Calculated properties

formula, symmetry, functional, quasiparticle weight at valence top, quasiparticle weight at conduction bottom
CuAl3As2Se2, P-4m2, GW (G0W0@r2SCAN), 0.72, 0.80